Calculated properties

VIrSn (F-43m, no. 216) was studied in HSE (remark: without LO-TO splitting), where its highest zone-center phonon frequency equals 212 cm⁻¹.

K2IrTe3O12 (C2/m, no. 12) was studied in r²SCAN (remark: has imaginary modes; without LO-TO splitting), where its highest zone-center phonon frequency equals 804 cm⁻¹.

platinum ditelluride (P-3m1, no. 164) was studied in PET-OMat-S (machine-learned potential) (remark: without LO-TO splitting), where its highest zone-center phonon frequency equals 170 cm⁻¹.

Within GGA-PBEsol, Sn3S2Se (Immm, no. 71) (remark: without LO-TO splitting) is found to have a highest zone-center phonon frequency of 192 cm⁻¹.